{"compound": "Ca6Ag2N", "space_group": "P21/c", "method": "r2SCAN meta-GGA", "principal EFG component V_zz at the Ag site [×10²¹ V/m²]": 4.74, "silver electric field gradient (EFG) asymmetry parameter": 0.36, "principal EFG component V_zz at the N site [×10²¹ V/m²]": -0.38, "nitrogen electric field gradient (EFG) asymmetry parameter": 0.90, "N quadrupolar coupling constant C_Q (absolute value) [MHz]": 0.186, "highest ν_NQR(N) [MHz]": 0.181}